compound	system	method	remark	result
O66.67Hf16.67Si16.67 glass	cerium replacing silicon	HSE	this method failed its lab check; a learned potential made the glass	standard deviation of the (0/-1) charge transition level above the VBM across sites 0.41 eV
a-InGaZnO<sub>4</sub>	B<sub>Ga</sub> center	HSE	this method failed its lab check; a learned potential made the glass; the carrier often lies away from the defect	standard deviation of the (+1/0) charge transition level above the VBM across sites 0.19 eV
O71.43Ta28.57 glass	electrons trapped by the film itself	HSE	this method failed its lab check; a learned potential made the glass	standard deviation of the (0/-1) charge transition level above the VBM across sites 0.14 eV; standard deviation of the (-1/-2) charge transition level above the VBM across sites 0.18 eV; standard deviation of the (0/-2) charge transition level above the VBM across sites 0.11 eV
O66.67Ge33.33 glass	zirconium replacing germanium	HSE	this method failed its lab check; a learned potential made the glass; the carrier often lies away from the defect	standard deviation of the (0/-1) charge transition level above the VBM across sites 0.42 eV
O62.5Al25Hf12.5 glass	oxygen vacancy defect	HSE	this method failed its lab check; a learned potential made the glass	standard deviation of the (+2/+1) charge transition level above the VBM across sites 0.51 eV; standard deviation of the (+1/0) charge transition level above the VBM across sites 0.37 eV; standard deviation of the (0/-1) charge transition level above the VBM across sites 0.31 eV; standard deviation of the (-1/-2) charge transition level above the VBM across sites 0.34 eV; standard deviation of the (+2/0) charge transition level above the VBM across sites 0.36 eV; standard deviation of the (0/-2) charge transition level above the VBM across sites 0.24 eV
O66.67Ti33.33 glass	interstitial aluminum atom	HSE	this method failed its lab check; a learned potential made the glass; the carrier often lies away from the defect	standard deviation of the (+3/+2) charge transition level above the VBM across sites 0.12 eV; standard deviation of the (+2/+1) charge transition level above the VBM across sites 0.02 eV
O60Al40 glass	indium replacing aluminum	HSE	this method failed its lab check; a learned potential made the glass; the carrier often lies away from the defect	standard deviation of the (+1/0) charge transition level above the VBM across sites 0.28 eV
hydrogenated amorphous silicon, with 10% H	hydrogen vacancy defect	HSE	this method failed its lab check in oxides; a learned potential made the glass; the carrier often lies away from the defect	standard deviation of the (+1/-1) charge transition level above the VBM across sites 0.13 eV
O62.5Al25Si12.5 glass	copper replacing aluminum	HSE	this method failed its lab check; a learned potential made the glass; HSE06 spreads holes too much in silica; the carrier often lies away from the defect	standard deviation of the (+1/0) charge transition level above the VBM across sites 0.15 eV